r²SCAN gives rhombohedral NbBaF₆ in R3̄m a Curie temperature of 0.41 K, a MFA critical temperature Tc of 0.54 K, a Weiss constant θ of 0.54 K, a magnon energy bandwidth of 0.43 meV, a spin-wave exchange stiffness D of 1.6 meV Å² and an exchange stiffness of 0.00 pJ/m. r²SCAN gives tetragonal NiCeSi in I4₁md a mean Bader atomic volume of cerium of 20.1 Å3, a mean Bader atomic volume of nickel of 17.0 Å3 and a mean Bader atomic volume of silicon of 19.5 Å3.